Task: estimate the PET-OMat-S (machine-learned potential) result for LiSi2 in I4/mcm.
Answer: unit-cell volume (Z = 4) 171.8 Å³

Q: What does DFT (LDA) give for CdZnTi2O6 in R3?
A: The unit-cell volume (hexagonal axes) is 319.7 Å³ and the number of formula units Z is 3.